Q: What does r2SCAN meta-GGA give for Fe8Co7Ni(210) surface (space group Pm-3m)?
A: The surface formation energy is 2.79 J/m².

Task: estimate the Boltzmann equation in r2SCAN+U result for MoBO3 (space group R-3c) (temperature: 300) (remark: without scattering by spins).
Answer: average lattice thermal conductivity at 300 K from the Boltzmann transport equation with r2SCAN+U 37.56 W m⁻¹ K⁻¹, lowest directional κ_L at 300 K (r²SCAN+U) 34.4 W m⁻¹ K⁻¹ and lattice thermal conductivity anisotropy κ_max/κ_min at 300 K (r2SCAN+U, BTE) 1.14

Task: estimate the r2SCAN meta-GGA result for HfTa2C3 (space group P-3m1).
Answer: E_f -0.85 eV atom⁻¹

Q: What does TPSS give for NaBBr4 (space group Cmcm)?
A: The computed E_g is 4.62 eV.

Q: What does HSE06 hybrid DFT give for neutral Ga_{Co} in CrCo2GaC (space group P4/mmm) (calculated in a cell of 30 atoms)?
A: The maximum local spin moment is 2.098 Bohr magnetons.

Task: estimate the r2SCAN+rVV10 result for C12H11NO3S2 (space group P-1).
Answer: atomic volume 9.7 Å^3/atom

Task: estimate the N12 result for Ti6C5 (space group C2/m).
Answer: E_f -0.83 eV atom⁻¹

Task: estimate the r2SCAN meta-GGA result for YPu4O10 (space group I4/m).
Answer: net spin moment 1.00 μB per atom

Q: What does r2SCAN meta-GGA give for Ba3InRhO6 (space group R-3c)?
A: The in-plane (ab) electron effective mass is 0.61 m_0 and the effective electron mass in the c direction is 0.37 m_0.

Q: What does r2SCAN+rVV10 give for R-3m Ba3As2O8(0001) on Cm AlGa3N4(010) [wurtzite (11-20)]?
A: The work of separation W_sep is 0.708 J/m², the minimum interfacial distance is 1.88 Å and the dipole-induced potential shift at the interface is -2.87 eV.

Task: estimate the r2SCAN+rVV10 result for NaLiZnTe2 (space group P2/m).
Answer: shear elastic modulus 17 GPa and tensile modulus 43 GPa

Q: What does r2SCAN meta-GGA give for LaScCu2O2Te2 (space group P4mm)?
A: The conduction-band effective mass is 0.87 m_0.

Task: estimate the optB88-vdW result for neutral B_{i} in LaCuPdSb2 (space group P4/nmm) (calculated in a cell of 40 atoms).
Answer: density of states within about 0.4 eV of the Fermi energy 0.336 states/eV per atom

Q: What does r2SCAN meta-GGA give for calcium magnesium silicide (space group Pnma)?
A: The Mg NQCC (absolute value) is 2.45 MHz, the highest NQR transition frequency for Mg is 0.719 MHz, the principal EFG component V_zz at the Si site is 1.89 ×10²¹ V/m² and the Si-site field-gradient asymmetry parameter is 0.19.

Task: estimate the DFT (PBEsol) result for Cd4SSe2Te (space group I-42m).
Answer: θ_D from elastic constants 183.1 K

Task: estimate the r2SCAN meta-GGA result for BaZn4Sn3 (space group P4/mmm).
Answer: Ba 5p electron count per atom (filled states) 6.0, Ba 5p-band center vs. E_F (occupied states) -14.01 eV, Zn 3d electron count per atom (filled states) 10, Zn 3d-band center vs. E_F (occupied states) -7.62 eV, Sn 5s electron count per atom (filled states) 1.7 and Sn 5s-band center vs. E_F (occupied states) -7.64 eV